DFT results

| Crystal | Space group | Theory | Result |
|---|---|---|---|
| selenium(IV) oxide | P4₁2₁2 | PET-OMat-S (machine-learned potential) | volume of the unit cell (Z = 4) 195.3 Å³ |
| LiPd2ScSe2 | I-42d | DFT (r2SCAN) | volume of the unit cell 448.6 Å³; number of formula units Z 4; volume per atom 18.69 Å³ |
| SnTeSe₄ | C2/m | r²SCAN+rVV10 | volume of the unit cell (12 atoms) 325.4 Å³; volume per atom 27.12 Å³ |
| TaWB₂ | C2/m | DFT (r2SCAN) | volume of the unit cell (16 atoms) 172.2 Å³ |
| ScV₂Ga₄ | I4/mmm | DFT-PBE | volume of the unit cell 219.5 Å³; number of atoms in the cell 14 |
| hexagonal gadolinium(III) chloride | - | DFT (r2SCAN) | volume of the unit cell 196.4 Å³; number of atoms in the cell 8; volume per atom 24.55 Å³ |
| NiCo₄VS₈ | R3m | DFT (r2SCAN) | volume of the unit cell (hexagonal axes, 42 atoms) 630.8 Å³ |
| Zn₃Se₂Te | Imm2 | SevenNet-0 (machine-learned potential) | volume of the unit cell 306.4 Å³; number of formula units Z 2; volume per atom 25.53 Å³ |
| yttrium orthoaluminate | R3̄c | DFT (r2SCAN) | volume of the unit cell (hexagonal axes, 30 atoms) 303.0 Å³ |
| Sr₃Pd₄In₄ | Immm | DFT (r2SCAN) | volume of the unit cell (Z = 2) 526.2 Å³ |
| Ca₄Au₂O | P2₁/m | DFT-PBEsol | volume of the unit cell 354.9 Å³; number of formula units Z 2; volume per atom 25.35 Å³ |
| ordered Mg₀.₅Zn₁.₅Pt | Cmmm | DFT (r2SCAN) | volume of the unit cell 193.4 Å³; number of atoms in the cell 12; volume per atom 16.11 Å³ |